First-principles data

tetragonal Al<sub>2</sub>Co<sub>2</sub>Fe<sub>2</sub>IrNi (P-4m2, no. 115)
functional: DFT-r2SCAN
interband ε<sub>2</sub> averaged over 800–2500 nm: 20

orthorhombic La<sub>4</sub>Pt<sub>3</sub>Sn (Pmm2, no. 25)
functional: DFT-r2SCAN
interband ε<sub>2</sub> averaged over 800–2500 nm: 28

tetragonal La<sub>4</sub>Ni<sub>3</sub>Sb<sub>8</sub> (P-4m2, no. 115)
functional: r2SCAN+rVV10
interband ε<sub>2</sub> averaged over 800–2500 nm: 30

tetragonal Au<sub>6</sub>CuMg (P4/mmm, no. 123)
functional: DFT-r2SCAN
interband ε<sub>2</sub> averaged over 800–2500 nm: 22

LaYRh4Ge4 (P4/mmm)
functional: DFT-r2SCAN
interband ε<sub>2</sub> averaged over 800–2500 nm: 29

tetragonal CNiY<sub>2</sub>Zn (P4/mmm, no. 123)
functional: DFT-r2SCAN
interband ε<sub>2</sub> averaged over 800–2500 nm: 24

monoclinic GeRhSe<sub>4</sub> (C2/m, no. 12)
functional: r2SCAN+rVV10
interband ε<sub>2</sub> averaged over 800–2500 nm: 15

Sr2FeTcO6 (I4/m)
functional: r2SCAN+U
interband ε<sub>2</sub> averaged over 800–2500 nm: 0.38

orthorhombic Au<sub>10</sub>LaPd<sub>2</sub> (Fmmm, no. 69)
functional: DFT-r2SCAN
interband ε<sub>2</sub> averaged over 800–2500 nm: 41

orthorhombic Cu<sub>3</sub>Se<sub>2</sub>Te<sub>2</sub>Ti (Cmm2, no. 35)
functional: DFT-r2SCAN
interband ε<sub>2</sub> averaged over 800–2500 nm: 3.8

tetragonal CaCoGaZn<sub>2</sub> (P4/mmm, no. 123)
functional: DFT-r2SCAN
interband ε<sub>2</sub> averaged over 800–2500 nm: 10

NbBeSi (Pnma)
functional: DFT-r2SCAN
interband ε<sub>2</sub> averaged over 800–2500 nm: 38

monoclinic Ag<sub>2</sub>AuSbTe<sub>4</sub> (P2/m, no. 10)
functional: r2SCAN+rVV10
interband ε<sub>2</sub> averaged over 800–2500 nm: 37

tetragonal CaNi<sub>2</sub>P<sub>4</sub> (I4/mmm, no. 139)
functional: DFT-r2SCAN
interband ε<sub>2</sub> averaged over 800–2500 nm: 18

tetragonal ReRuV<sub>4</sub> (P4/mmm, no. 123)
functional: DFT-r2SCAN
interband ε<sub>2</sub> averaged over 800–2500 nm: 38

Ni2PtAu (P4/nmm)
functional: DFT-r2SCAN
interband ε<sub>2</sub> averaged over 800–2500 nm: 45

tetragonal Ca<sub>2</sub>LaSn (P4/mmm, no. 123)
functional: DFT-r2SCAN
interband ε<sub>2</sub> averaged over 800–2500 nm: 19

orthorhombic Nb<sub>4</sub>Pt<sub>3</sub>Ru (Pmmm, no. 47)
functional: DFT-r2SCAN
interband ε<sub>2</sub> averaged over 800–2500 nm: 30

orthorhombic Hf<sub>3</sub>S (Cmcm, no. 63)
functional: DFT-r2SCAN
interband ε<sub>2</sub> averaged over 800–2500 nm: 33

monoclinic HfNbSe<sub>4</sub> (C2/m, no. 12)
functional: r2SCAN+rVV10
interband ε<sub>2</sub> averaged over 800–2500 nm: 7.8

LaCoNiGe2 (I-4m2)
functional: DFT-r2SCAN
interband ε<sub>2</sub> averaged over 800–2500 nm: 19

orthorhombic B<sub>4</sub>Ir<sub>2</sub>La<sub>2</sub>Rh<sub>3</sub> (Fmmm, no. 69)
functional: DFT-r2SCAN
interband ε<sub>2</sub> averaged over 800–2500 nm: 26

Ti2Au3Zn3 (R3m)
functional: DFT-r2SCAN
interband ε<sub>2</sub> averaged over 800–2500 nm: 37

ScP (P63/mmc)
functional: DFT-r2SCAN
interband ε<sub>2</sub> averaged over 800–2500 nm: 8.3